GeSeS [P21/c, no. 14], neutral selenium vacancy (VSe), Se-rich growth conditions | r2SCAN+rVV10 | unrelaxed formation energy: 2.62 eV | change of net moment: 0.0 μB
Cu4ZnHgGe2S2Se6 [Cm, no. 8] | r²SCAN | shortest distance from Zn to its first shell of neighbours: 2.402 Å | longest distance from Zn to its first shell of neighbours: 2.514 Å
Zn3(BO3)2 [P-1], (001) surface, ending in O over ZnB, from the bulk band edges | HSE06 | surface electron affinity: 3.32 eV
CuMnO3 [P-1, no. 2], calculated at 600 K | r2SCAN+U | cubic forces at classical thermal displacements percent of harmonic: 20 | four phonon percent of heat carrying phonons scattering: 12 | tunnelling percent of conductivity: 7
Ag2TeS2Se [Cmc21, no. 36] | PET-OMAD-S (machine-learned potential) | volume: 25.7 Å³/atom
AlZrTaO6 [P42nm, no. 102] | r²SCAN | formation energy: -3.34 eV/atom
WFe5 [P4/mmm, no. 123] | r²SCAN | reflectance (450 nm): 52 % | reflectance (550 nm): 55 % | reflectance (633 nm): 57 % | reflectance (650 nm): 58 %
ZrGeO4 [Cmmm, no. 65], P = 6 GPa | HSE06 | lattice constant a: 6.447 Å | lattice constant b: 6.599 Å | lattice constant c: 3.042 Å | density: 5.848 g/cm³ | mean distance to the nearest neighbour: 1.916 Å | shortest distance from Ge to its first shell of neighbours: 1.856 Å
glassy HfSiO4, chlorine interstitial (Cl_i), site average at EF = Ev, μ from the Cl2 molecule | r²SCAN (remark: the same calculation in HSE06 failed its lab check; a learned potential made the glass) | formation energy (charge +1): -0.20 eV | formation energy (charge 0): 0.67 eV | formation energy (charge -1): 1.17 eV
BaCuBS3 [C2/m] | r²SCAN | gap slope with pressure: -67.0 meV/GPa | calculated gap slope with log volume: 2.08 eV | calculated least direct gap slope with log volume: 1.36 eV | hydrostatic bulk modulus: 31.0 GPa
LaY4Al5 [P4/mmm] | r²SCAN | width of hyperbolic range: 0.00 eV | mean interband ε2 from 800 to 2500 nm: 26
ordered Si0.5Ge0.5 [Amm2, no. 38], constrained to the SiSn lattice | HSE06 | lowest optical phonon at the zone centre (negative if imaginary): 87.30 cm⁻¹